Simulation summary

Within r2SCAN+U, GeV2MoO10 (P-1) is found to have a volume expansion upon Li insertion of -7.0 %, a mean lithium intercalation potential of 2.92 V, a ΔE vs. competing phases (Li-filled host) of 64 meV per atom, a moles of Li atoms taken up per mole of host formula units of 1 and an average binding energy of interstitial Li of 2.92 eV.